CaZn2CoTe4 (P-1)
functional: DFT (r2SCAN)
unit cell volume: 1364 Å³
number of formula units Z: 6

MgZnSn2O6 (#146)
functional: DFT (PBEsol)
volume of the conventional unit cell (hexagonal axes): 341.5 Å³
number of formula units Z: 3

Ag15In4Al (P4/mmm)
functional: DFT (r2SCAN)
conventional cell volume: 360.2 Å³
number of formula units Z: 1

BaCuFeF6 (#14)
functional: r2SCAN+U
volume of the conventional unit cell (Z = 4): 517.3 Å³
volume per atom: 14.37 Å³

Ag2BiO3 (Pnn2)
functional: hybrid DFT (HSE06)
volume of the unit cell (24 atoms): 366.7 Å³
volume per atom: 15.28 Å³

InCuS (#166)
functional: N12
unit cell volume (hexagonal axes): 796.5 Å³
number of atoms in the cell: 36
volume per atom: 22.12 Å³

MgAu (#129)
functional: SCAN
unit cell volume (Z = 2): 71.67 Å³
volume per atom: 17.92 Å³

CsNa2LaCl6 (R3)
functional: DFT (r2SCAN)
conventional cell volume (hexagonal axes, 30 atoms): 922.5 Å³

HfZrAl (#194)
functional: DFT (PBEsol)
cell volume V (6 atoms): 117.8 Å³

NiPd2Cd4 (I4/mmm)
functional: DFT (PBEsol)
volume of the unit cell (14 atoms): 231.9 Å³

Mg4TeSe3 (#221)
functional: r2SCAN-L
volume of the unit cell: 174.1 Å³
number of formula units Z: 1

Sr2NbSnO6 (P4/mmm)
functional: SevenNet-l3i5 (machine-learned potential)
volume of the conventional unit cell (10 atoms): 139.1 Å³
volume per atom: 13.91 Å³

InAl2P2As (I-4m2)
functional: DFT (r2SCAN)
unit-cell volume: 275.5 Å³
number of formula units Z: 2

Ba2LaTaO6 (#25)
functional: MACE-MPA-0 (machine-learned potential)
volume of the conventional unit cell (Z = 1): 189.4 Å³

Pd2CdAs (#63)
functional: DFT (r2SCAN)
cell volume V (Z = 4): 277.0 Å³

Bi2Te2Se (#160)
functional: PET-OMat-S+D3(BJ) (machine-learned potential)
unit-cell volume (hexagonal axes): 480.1 Å³
number of atoms in the cell: 15
volume per atom: 32.01 Å³

FeAu2In (Pmmm)
functional: DFT (r2SCAN)
unit cell volume (Z = 1): 68.84 Å³
volume per atom: 17.21 Å³

Rh3ZnAl2 (P4/mmm)
functional: DFT (r2SCAN)
volume of the conventional unit cell: 79.20 Å³
number of atoms in the cell: 6
volume per atom: 13.20 Å³

Rb2SnTe5 (#140)
functional: r2SCAN+rVV10
unit-cell volume (32 atoms): 1168 Å³

La3Cu2Ga9 (#71)
functional: DFT (r2SCAN)
cell volume (Z = 2): 548.8 Å³
volume per atom: 19.60 Å³

BaNiGe3 (#107)
functional: DFT (PBEsol)
conventional cell volume (10 atoms): 196.4 Å³

GeMoO4 (#88)
functional: DFT (r2SCAN)
unit cell volume: 301.2 Å³
number of formula units Z: 4

GaAl4PAs4 (Imm2)
functional: DFT (PBEsol)
unit cell volume (20 atoms): 445.8 Å³
volume per atom: 22.29 Å³

ZnCdHg4S2Se4 (#8)
functional: DFT (PBEsol)
unit cell volume (Z = 2): 634.3 Å³